formula, space group, method, result
V12PtGe3, Pmmm, DFT-r2SCAN, per-atom electron population of the occupied Ge(4p) states 3.3; occupied Ge 4p band centre relative to E_F -3.72 eV
La3Pd3Si, C2/m, DFT-r2SCAN, per-atom electron population of the occupied Si(3p) states 2.9; occupied Si 3p band centre relative to E_F -2.79 eV
Pd₂Au₃Bi₂ intermetallic, P1̄, DFT-r2SCAN, per-atom electron population of the occupied Pd(4d) states 9.4; occupied Pd 4d band centre relative to E_F -2.69 eV; per-atom electron population of the occupied Au(5d) states 9.7; occupied Au 5d band centre relative to E_F -4.37 eV; per-atom electron population of the occupied Bi(6s) states 1.9; occupied Bi 6s band centre relative to E_F -10.99 eV
Sr₂Au₃In₄Ga intermetallic, P4̄m2, DFT-r2SCAN, per-atom electron population of the occupied Au(5d) states 9.6; occupied Au 5d band centre relative to E_F -4.83 eV; per-atom electron population of the occupied In(5s) states 1.3; occupied In 5s band centre relative to E_F -5.64 eV; per-atom electron population of the occupied In(5p) states 2.4; occupied In 5p band centre relative to E_F -2.82 eV
Na₃CeSn₂S₆ (sodium cerium tin sulfide), C2/m, DFT-r2SCAN, per-atom electron population of the occupied S(3p) states 4.8; occupied S 3p band centre relative to E_F -2.82 eV
Rh₂NiGa intermetallic, Fm3̄m, DFT-r2SCAN, per-atom electron population of the occupied Rh(4d) states 8.4; occupied Rh 4d band centre relative to E_F -2.91 eV; per-atom electron population of the occupied Ni(3d) states 8.6; occupied Ni 3d band centre relative to E_F -2.41 eV; per-atom electron population of the occupied Ga(4s) states 1.2; occupied Ga 4s band centre relative to E_F -7.50 eV
Al₂TeO₆, Pnnm, DFT-r2SCAN, per-atom electron population of the occupied O(2p) states 5.1; centroid of the occupied O 2p PDOS (E_VBM = 0) -2.89 eV
Ca2MgCu2, Immm, DFT-r2SCAN, per-atom electron population of the occupied Cu(3d) states 9.9; occupied Cu 3d band centre relative to E_F -2.98 eV
CaBa₂AsO₆, Fm3̄m, DFT-r2SCAN, per-atom electron population of the occupied O(2p) states 5.1; occupied O 2p band centre relative to E_F -1.91 eV
CuInF₆ (copper indium fluoride), C2/m, r²SCAN+rVV10, per-atom electron population of the occupied Cu(3d) states 8.7; centroid of the occupied Cu 3d PDOS (E_VBM = 0) -3.08 eV; per-atom electron population of the occupied In(5s) states 0.4; centroid of the occupied In 5s PDOS (E_VBM = 0) -4.47 eV; per-atom electron population of the occupied In(5p) states 0.5; centroid of the occupied In 5p PDOS (E_VBM = 0) -2.82 eV
Hf₆Zr₃N (hafnium zirconium nitride), Cmc2₁, DFT-r2SCAN, per-atom electron population of the occupied Hf(5d) states 2.9; occupied Hf 5d band centre relative to E_F -1.59 eV; per-atom electron population of the occupied Zr(4d) states 3.0; occupied Zr 4d band centre relative to E_F -1.60 eV; per-atom electron population of the occupied N(2p) states 4.1; occupied N 2p band centre relative to E_F -5.13 eV
C₃₀H₃₆S₄, P1̄, r²SCAN+rVV10, per-atom electron population of the occupied C(2p) states 3.2; centroid of the occupied C 2p PDOS (E_VBM = 0) -5.88 eV; per-atom electron population of the occupied H(1s) states 0.7; centroid of the occupied H 1s PDOS (E_VBM = 0) -5.87 eV; per-atom electron population of the occupied S(3p) states 3.9; centroid of the occupied S 3p PDOS (E_VBM = 0) -4.40 eV
Nd₃GaO₆ (neodymium gallium oxide), Cmc2₁, DFT-r2SCAN, per-atom electron population of the occupied O(2p) states 4.9; centroid of the occupied O 2p PDOS (E_VBM = 0) -1.52 eV
Li2CeO3, Cmmm, DFT-r2SCAN, per-atom electron population of the occupied Ce(5d) states 1.5; centroid of the occupied Ce 5d PDOS (E_VBM = 0) -2.27 eV; per-atom electron population of the occupied Ce(4f) states 0.9; centroid of the occupied Ce 4f PDOS (E_VBM = 0) -0.84 eV; per-atom electron population of the occupied O(2p) states 4.9; centroid of the occupied O 2p PDOS (E_VBM = 0) -1.42 eV
MnSc₂HfS₆ (manganese scandium hafnium sulfide), R3, DFT-r2SCAN, per-atom electron population of the occupied Mn(3d) states 5.3; centroid of the occupied Mn 3d PDOS (E_VBM = 0) -2.55 eV; per-atom electron population of the occupied Sc(3d) states 1.6; per-atom electron population of the occupied Hf(5d) states 2.6; per-atom electron population of the occupied S(3p) states 4.8; centroid of the occupied S 3p PDOS (E_VBM = 0) -2.56 eV
CaRu₂Ga₃ intermetallic, P6/mmm, DFT-r2SCAN, per-atom electron population of the occupied Ru(4d) states 7.5; occupied Ru 4d band centre relative to E_F -2.37 eV; per-atom electron population of the occupied Ga(4s) states 1.1; occupied Ga 4s band centre relative to E_F -7.15 eV; per-atom electron population of the occupied Ga(4p) states 2.2; occupied Ga 4p band centre relative to E_F -3.82 eV